At the DFT (r2SCAN) level, Pt3AuPd2Cu6 (I4mm) (-1.5% biaxial strain in the (100) plane) shows a c of 20.42 Å, a ρ_calc of 14.19 g/cm³, an avg. NN distance r_NN of 2.582 Å, a minimum distance from Cu to its nearest neighbors of 2.568 Å, a longest Cu–X distance (X = first-shell neighbor) of 2.809 Å and an out-of-plane strain ε_⊥ for the (100) orientation of 1.772 %. According to DFT (r2SCAN), Ag₃Au₉Sr (C2/m, #12) has a Sr 4d partial density of states at the Fermi level per eV per Sr atom of 0.25, an Ag 4d partial density of states at the Fermi level per eV per Ag atom of 0.045 and an Au 5d partial density of states at the Fermi level per eV per Au atom of 0.057. According to DFT (r2SCAN), Au₇Nb₆ (R-3m, #166) has a heat of formation of 0.10 eV atom⁻¹. According to r2SCAN+rVV10, BePr₂Sb₄ (P-4m2, #115) (remark: 4f moments left out) has a net magnetization of 0.00 Bohr magnetons per atom. According to HSE06 + SOC, Na₂PdSe₂ (Cmc2₁, #36) has a Seebeck coefficient S_a of the undoped material at 900 K of -721 μV/K and an intrinsic Seebeck coefficient along the b axis at 900 K of 439 μV/K. According to DFT (r2SCAN), Hf₅InRu₆ (Immm, #71) has a heat of formation of -0.78 eV atom⁻¹. According to r2SCAN+rVV10 with HSE06 band edges, monolayer YOBr stacked on monolayer MoTe₂ has a conduction-band edge of YOBr above that of MoTe₂ of 1.54 eV. At the r2SCAN+rVV10 level, the (110) surface of Se₅SnSr₄ (I4, #79) (SnSe termination above SrSe and, on the other side, SrSe termination above SrSe, SrSe and SrSe) shows an average surface energy of the two slab faces of 0.61 J/m², a position of filled surface states above the valence band edge of 0.21 eV and a mean tensile surface stress τ (in-plane average) of 0.3 N/m. According to DFT (r2SCAN), CuSnTiZn (Pmmm, #47) has a colour parameter L* of 75, a color coordinate a* of -1, a b* of 5 and a metric chroma C*_ab of 5. At the DFT (r2SCAN) level, Gd₂S₅Sn (Pbam, #55) (at 300 kelvin) shows a median mean free path Λ of thermal energy carriers of 22 nm, a κ-weighted median phonon speed of 2.3 km/s and a median phonon lifetime (heat-carrying modes) of 9.6 ps. According to r2SCAN+rVV10, the monoclinic MoO₂(10-1)/cubic RbAu(110) interface has a shortest nearest-neighbour distance across the interface of 2.76 Å and an interfacial dipole shift of 1.94 eV. At the PET-OMat-S (machine-learned potential) level, N₂NbTa (P-6, #174) shows a Voigt–Reuss–Hill shear modulus of 169.6 GPa, an E_Hill of 429.5 GPa, a stiffness matrix element C11 of 503.2 GPa, a stiffness matrix element C12 of 215.2 GPa, a stiffness matrix element C13 of 173.3 GPa and a stiffness matrix element C33 of 627.8 GPa. At the DFT (PBEsol) level, Cu₇O₄Tl (C2/m, #12) shows a calculated band gap of 0.45 eV. At the DFT (r2SCAN) level, NdNpO₆Sc (P-31c, #163) shows a heat of formation of -3.46 eV atom⁻¹. According to r2SCAN+U, BaFeO₁₀Si₄ (P2₁2₁2, #18) has a root-mean-square displacement of Ba along one axis at 0 K of 0.042 Å, a root-mean-square displacement of Fe along one axis at 0 K of 0.044 Å, a root-mean-square displacement of Si along one axis at 0 K of 0.042 Å and a root-mean-square displacement of O along one axis at 0 K of 0.064 Å. At the DFT (r2SCAN) level, Al₃Cr (C2/m, #12) shows an elastic stiffness C46 of 0.1 GPa.